When tetragonal TiSiC2 (space group No. 115) is calculated with WC, the hole effective mass (harmonic mean over directions) is 1.201 m_0. We ran r2SCAN on rhombohedral ordered Ba0.5Ca0.5LaOF3 (space group No. 160) and found that its mean atomic volume is 16.2 Å³ per atom. We ran r2SCAN + spin-orbit coupling on monoclinic Co2Ni (space group No. 12) and found that its Ni orbital moment for magnetization along the b axis is 0.038 μ_B. When TaV4Mn5 (space group P4/mmm) is calculated with r2SCAN, the N(EF) is 0.52 per eV per atom. We ran r2SCAN on Mn6CoIr (space group Cmmm) (remark: metallic, and in good metals electrons carry most of the heat) and found that its Pugh's ratio B/G is 1.89, its longitudinal elastic wave velocity (vl) is 4.33 km/s, its transverse speed of sound is 2.41 km/s, its mean acoustic wave velocity is 2.69 km/s, its θD is 335 K and its minimum lattice thermal conductivity is 0.89 W/m·K. When the 119Sn Mössbauer effect in orthorhombic Ca4FeSn8 (space group No. 25) is calculated with r2SCAN, the mean isomer shift δ with respect to CaSnO3 or SnO2 is 2.29 mm/s. When tetragonal HfPdPt2 (space group No. 123) is calculated with r2SCAN, the reflectivity (450 nm) is 61 %, the reflectivity (550 nm) is 60 %, the reflectivity (633 nm) is 60 % and the reflectivity (650 nm) is 59 %. We ran r2SCAN+rVV10 with HSE06 band edges on ZnTe(110) [F-43m]/KLuS2(10-14) [R-3m] and found that its valence band offset of ZnTe with respect to KLuS2 is 1.11 eV and its conduction band offset of ZnTe with respect to KLuS2 is -0.14 eV. We ran r2SCAN + spin-orbit coupling on tetragonal MnInWO6 (space group No. 102) and found that its μ_orb of Mn (spins ∥ c) is -0.007 μ_B, its μ_orb of W (spins ∥ c) is -0.010 μ_B and its W orbital magnetic moment (spin quantization axis along a) is -0.014 μ_B. We ran r2SCAN on cubic Ti3Zn (space group No. 221) and found that its magnitude of the Zn quadrupole coupling constant is 0.701 MHz and its highest NQR transition frequency for Zn is 0.210 MHz. We ran PBEsol on rhombohedral ordered Cd0.6Mg0.4Se0.2Te0.8 (space group No. 160) (remark: without LO-TO splitting) and found that its maximum zone-center phonon frequency (no LO-TO splitting) is 276 cm^-1. We ran r2SCAN+rVV10 on the (11-20) surface plane of rhombohedral ordered PbSe0.4Te0.6 (space group No. 166) (8.9 Å film) and found that its calculated minimum vertical band gap is 1.267 eV. When trigonal Ir2PdZn6 (space group No. 162) is calculated with r2SCAN, the E_form is -0.28 eV per atom. We ran PBEsol on tetragonal ZnHg2Te3 (space group No. 119) and found that its E_form is -0.22 eV per atom. We ran r2SCAN on PbFCl-type CaHCl and found that its per-axis rms displacement of Ca atoms from equilibrium at 298 K is 0.100 Å, its per-axis rms displacement of H atoms from equilibrium at 298 K is 0.151 Å and its per-axis rms displacement of Cl atoms from equilibrium at 298 K is 0.108 Å. We ran r2SCAN on Li2Sb(CO3)(PO4) (space group P21/m) and found that its effective electron mass in the b direction is 0.64 m_0, its electron m* at 22° relative to [10−1] is 4.8 m_0 and its electron m* at 11° relative to [101] is 5.7 m_0.